| formula | space group | theory | remark | result |
|---|---|---|---|---|
| MgZn2Se3 | Cc | HSE | - | net moment 0.00 μB/formula unit |
| MoCr11Si24 | F222 | r²SCANh | - | total spin moment per formula unit 0.00 μB |
| mercury molybdenum fluoride (HgMoF3) | Pm-3m | r²SCAN+U | - | net magnetic moment 0.00 μB/formula unit |
| TiCo4Al3 | I4/mmm | DFT-LDA | - | magnetic moment 0.00 μB/formula unit |
| NiPd | R-3m | GGA-PBE | - | net moment per formula unit 1.05 μB |
| rubidium sodium lutetium oxide (Rb3Na2Lu5O10) | C2/m | r²SCAN | - | magnetic moment per formula unit 0.00 μB |
| gadolinium aluminum oxide (GdAlO3) | R-3c | LDA (VWN) | other calculations of this phase find no net moment | magnetic moment 7.0 μB/formula unit |
| Gd-Sc-Cu-Ga compound GdScCu8Ga2 | P-4m2 | BEEF-vdW | another spin order may be lower | magnetic moment per formula unit 7.02 μB |
| Co6IrPt | Fm-3m | r²SCAN | - | net moment 13.38 μB/formula unit |
| Mg3VN2Se2 | Pc | r²SCAN+rVV10 | the magnetic order is undecided | magnetic moment per formula unit 1.00 μB |
| lanthanum tantalum nitride (La3TaN4) | C2/m | r²SCAN | - | net moment m per formula unit 0.00 Bohr magnetons |
| VSn2NbTe8 | P2/m | PBE+D3(BJ) | another spin order may be lower | magnetic moment 1.85 μB per formula unit |
| Ba3SiO | Pnma | HSE | - | net moment 0.00 μB/formula unit |
| Ti2PSe2 | P6_3mc | r²SCAN | the magnetic order is undecided | net moment 0.17 μB/formula unit |
| beryllium zirconium oxide (BeZrO3) | R-3c | r²SCAN | - | magnetic moment per formula unit 0.00 μB |
| Ti-Pd-Al compound Ti12PdAl3 | P4/mmm | r²SCAN | - | net moment m per formula unit 0.00 Bohr magnetons |
| Ga11Si36C36BiN12 | Cm | r²SCAN | - | total magnetic moment 0.00 μB/formula unit |
| niobium palladium telluride (NbPd2Te3) | P2_1/m | vdW-DF-cx | - | net moment 0.00 μB/formula unit |
| Li-La-Ni compound LiLaNi | Pnma | r²SCAN | - | net magnetic moment 0.00 μB per formula unit |
| cesium palladium technetium oxide (CsPdTc2O8) | C2/m | r²SCAN | - | magnetic moment 1.00 μB/formula unit |
| lead hafnium titanium oxide (Pb2HfTiO6) | P4mm | r²SCAN | - | total magnetic moment per formula unit 0.00 μB |
| Zn5SeS4 | I-4m2 | r²SCAN | - | net moment 0.00 μB/formula unit |
| strontium copper cobalt oxide (Sr2Cu2CoO5) | C2 | r²SCAN | another spin order may be lower | total magnetic moment per formula unit 3.86 μB |
| lead bismuth vanadium oxide (PbBiVO5) | P-1 | r²SCAN | - | total spin moment per formula unit 0.00 μB |
| lanthanum yttrium antimonide (La2YSb2) | Pnma | GGA-PBEsol | the magnetic order is undecided | total magnetic moment 0.72 μB per formula unit |
| Ba2CuTeO6 | I4/mmm | r²SCAN+U | - | net magnetic moment 0.00 μB/formula unit |
| Eu2O2Te | I4/mmm | r²SCAN | - | net moment per formula unit 12.22 μB |
| NaLuSi2O4(OH)4 | I-4 | r²SCAN+rVV10 | - | total magnetic moment 0.00 μB per formula unit |
| scandium hafnium phosphide (ScHf2P) | Cmcm | r²SCAN | - | magnetic moment 0.78 μB per formula unit |
| Gd-Sc-Ir-Pd compound Gd3Sc3IrPd2 | P-62m | r²SCAN | - | total spin moment 24.13 μB/formula unit |
| Pt-Pd-Co compound Pt2PdCo3 | P3m1 | WC | another spin order may be lower | net moment 6.32 μB/formula unit |
| FrMnBi | P4/nmm | PBEsol+SOC | - | magnetic moment 0.00 μB per formula unit |